Computed values

crystal & symmetry & case & functional & remark & acceptor transition level relative to the valence band maximum [eV] & ionisation energy of the defect's deepest level with respect to the closer band edge [eV] \\
\hline
InGa$_{2}$As$_{3}$ & Cc & calcium incorporated on the indium sublattice (Ca$_{\mathrm{In}}$) & a hydrogen-like model (on r2SCAN+rVV10's band mass) & a hydrogen-like estimate & 0.02 & 0.02 \\